## Li2C3 in C2/m
SevenNet-l3i5 (machine-learned potential) results
unit cell volume: 181.5 Å³
number of atoms in the cell: 20
volume per atom: 9.074 Å³

## LiBiGeTe3 in P3m1
r2SCAN+D4 results
unit cell volume: 173.5 Å³
number of atoms in the cell: 6

## TiAlMo5 in Fmm2
BEEF-vdW results
unit cell volume: 442.6 Å³
number of formula units Z: 4
volume per atom: 15.81 Å³

## LaNiGeN in P4/nmm
r2SCAN+rVV10 results
unit cell volume: 126.9 Å³
number of atoms in the cell: 8

## Sc2ZnPd in Fm-3m
LDA results
unit cell volume: 272.6 Å³
number of atoms in the cell: 16
volume per atom: 17.03 Å³

## beta-cristobalite SiO2 in I-42d
Vashishta (force field) results
unit cell volume: 174.1 Å³
number of atoms in the cell: 12

## PbI2 in Pnnm
r2SCAN+rVV10 results
unit cell volume (Z = 2): 262.1 Å³

## NbNi4 in Imma
r2SCAN results
unit cell volume: 235.6 Å³
number of formula units Z: 4

## Pb2CdS3 in Immm
r2SCAN results
unit cell volume (12 atoms): 294.5 Å³

## NbW2Mo in Pm
PBEsol results
unit cell volume (4 atoms): 63.93 Å³

## KCN6O2 in P-1
r2SCAN results
unit cell volume: 260.1 Å³
number of formula units Z: 2

## Y3PdHg2 in P-3m1
OFR2 results
unit cell volume (6 atoms): 140.3 Å³
volume per atom: 23.38 Å³

## BaHf5Sn3 in P4/mmm
r2SCAN results
unit cell volume: 229.0 Å³
number of atoms in the cell: 9

## HfZrCN in R3m
r2SCAN results
unit cell volume (hexagonal axes): 147.8 Å³
number of atoms in the cell: 12

## Ga2AlBAs4 in R3m
GFN1-xTB (tight binding) results
unit cell volume (hexagonal axes): 495.7 Å³
number of atoms in the cell: 24

## NbSi in Pnma
MACE-MPA-0 (machine-learned potential) results
unit cell volume: 122.1 Å³
number of formula units Z: 4
volume per atom: 15.26 Å³